DFT results

SevenNet-l3i5 (machine-learned potential) gives Mg4ZnSSe4 [P1, no. 1] a cell volume of 255.2 Å³ and a number of formula units Z of 1.
HSE06 predicts that BaSrCd4In2Ga2 [Amm2, no. 38] has a cell volume of 532.4 Å³ and a number of formula units Z of 2.
r2SCAN predicts that YAu2SnAl [P4/nmm, no. 129] has a cell volume of 212.7 Å³ and a number of formula units Z of 2.
HSE06+D3 predicts that CO2 (carbon dioxide) [P4_2/mnm, no. 136] (remark: doubtful: two programs disagree under rVV10) has a cell volume of 90.85 Å³ and a number of formula units Z of 2.
r2SCAN predicts that MgCdZn2Te4 [P-42m, no. 111] has a cell volume of 251.7 Å³, a number of atoms in the cell of 8 and a volume per atom of 31.46 Å³.
r2SCAN gives Rb3LuGe3O9 [P6_3/mmc, no. 194] a cell volume (32 atoms) of 606.1 Å³.
r2SCAN gives Y8NiAg2 [Cm, no. 8] a cell volume (Z = 2) of 615.1 Å³ and a volume per atom of 27.96 Å³.
HSE06 predicts that Au2InAlS2Se2 [C2, no. 5] has a cell volume of 408.2 Å³ and a number of formula units Z of 2.
r2SCAN gives InGaAl2Sb3As [Cm, no. 8] a cell volume of 461.7 Å³ and a number of formula units Z of 2.
EAM (force field) gives TiAl3 (titanium trialuminide) [P4/mmm, no. 123] a cell volume (Z = 1) of 68.11 Å³.
optB86b-vdW predicts that Sr2N [P-3m1] has a cell volume (3 atoms) of 86.49 Å³.
LDA gives ordered Si0.5Sn0.5 [Fm-3m, no. 225] a cell volume of 173.8 Å³ and a number of atoms in the cell of 8.